According to r2SCAN+U, V2NbBa3O9 (space group No. 8) has a C46 of -9.7 GPa.
At the r²SCAN level, NiCa2Si3 (space group No. 69) shows a C11 of 196 GPa, a C12 of 29.1 GPa, a C13 of 59.1 GPa, a C22 of 105 GPa, a C23 of 29.3 GPa and a C33 of 197 GPa.
At the r²SCAN level, Co6Fe5Ge (space group No. 71) shows a C11 of 372 GPa, a C12 of 143 GPa, a C13 of 79.9 GPa, a C22 of 297 GPa, a C23 of 144 GPa and a C33 of 369 GPa.
According to r²SCAN, MgCuP2O7 (space group No. 2) has a C24 of 21.8 GPa, a C25 of -3.1 GPa, a C26 of 17.0 GPa, a C34 of 16.0 GPa, a C35 of -21.0 GPa and a C36 of 1.8 GPa.
At the r2SCAN+rVV10 level, C7H6FNO (space group No. 14) shows a C11 of 12.5 GPa, a C12 of 11.7 GPa, a C13 of 7.4 GPa, a C22 of 25.7 GPa, a C23 of 8.8 GPa and a C33 of 30.9 GPa.
At the r²SCAN level, ZnFe5 (space group No. 65) shows a C11 of 186 GPa, a C12 of 141 GPa, a C13 of 148 GPa, a C22 of 278 GPa, a C23 of 54.6 GPa and a C33 of 287 GPa.
According to r2SCAN+rVV10, C12H16AgBF4N4O2 (space group No. 81) has a C11 of 19.9 GPa, a C12 of 11.6 GPa, a C13 of 14.2 GPa, a C33 of 19.6 GPa, a C44 of 10.4 GPa and a C66 of 6.3 GPa.
At the r2SCAN+U level, IrMnO4 (space group No. 109) shows a C11 of 406 GPa, a C12 of 7.9 GPa, a C13 of 117 GPa, a C33 of 365 GPa, a C44 of 116 GPa and a C66 of 25.9 GPa.
At the r2SCAN+U level, Ni4Cu3YO12 (space group No. 204) shows a C11 of 339 GPa, a C12 of 143 GPa and a C44 of 94.5 GPa.
According to r²SCAN, PbPdSi(P2O7)2 (space group P21/m) has a C46 of 17.2 GPa.
At the r²SCAN level, IrNiTiMg (space group No. 216) shows a C11 of 179 GPa, a C12 of 162 GPa and a C44 of 93.7 GPa.
At the r²SCAN level, PbY3C (space group No. 221) shows a C11 of 179 GPa, a C12 of 35.2 GPa and a C44 of 59.0 GPa.
According to r2SCAN+U, MnFe5P6O24 (space group No. 1) has a C11 of 214 GPa, a C12 of 123 GPa, a C13 of 114 GPa, a C22 of 223 GPa, a C23 of 117 GPa and a C33 of 233 GPa.
At the r2SCAN+rVV10 level, C3H9ClN4O7 (space group No. 2) shows a C11 of 33.6 GPa, a C12 of 11.5 GPa, a C13 of 10.5 GPa, a C22 of 51.7 GPa, a C23 of 10.3 GPa and a C33 of 22.4 GPa.
At the r2SCAN+rVV10 level, AuCsSe3 (space group No. 15) shows a C46 of 5.9 GPa.
According to r²SCAN, Ga2Ir3La5 (space group No. 199) has a C11 of 114 GPa, a C12 of 60.6 GPa and a C44 of 18.8 GPa.
At the r²SCAN level, BiTaO4 (space group Pnna) shows a C11 of 207 GPa, a C12 of 45.5 GPa, a C13 of 77.8 GPa, a C22 of 191 GPa, a C23 of 67.6 GPa and a C33 of 164 GPa.
At the r2SCAN+rVV10 level, C5H5N6NaO (space group No. 14) shows a C46 of 0.1 GPa.
According to r²SCAN, ordered CuInSe0.5S1.5 (space group No. 5) has a C11 of 108 GPa, a C12 of 60.1 GPa, a C13 of 45.6 GPa, a C22 of 90.7 GPa, a C23 of 59.8 GPa and a C33 of 103 GPa.
According to r²SCAN, CoScSi2 (space group No. 62) has a C11 of 304 GPa, a C12 of 92.7 GPa, a C13 of 38.5 GPa, a C22 of 281 GPa, a C23 of 85.6 GPa and a C33 of 325 GPa.
At the r²SCAN level, tetragonal dimanganese boride (space group No. 140) shows a C11 of 445 GPa, a C12 of 131 GPa, a C13 of 117 GPa, a C33 of 354 GPa, a C44 of 194 GPa and a C66 of 204 GPa.
At the r2SCAN+U level, Mn3O4F2 (space group No. 14) shows a C11 of 208 GPa, a C12 of 120 GPa, a C13 of 129 GPa, a C22 of 185 GPa, a C23 of 120 GPa and a C33 of 279 GPa.
At the r²SCAN level, Y6PN2S3 (space group No. 12) shows a C44 of 103 GPa, a C55 of 69.3 GPa, a C66 of 64.3 GPa, a C15 of 19.6 GPa, a C25 of -9.1 GPa and a C35 of -6.0 GPa.
At the r²SCAN level, Ir4HfY2Si3 (space group No. 115) shows a C11 of 260 GPa, a C12 of 147 GPa, a C13 of 136 GPa, a C33 of 278 GPa, a C44 of 55.0 GPa and a C66 of 108 GPa.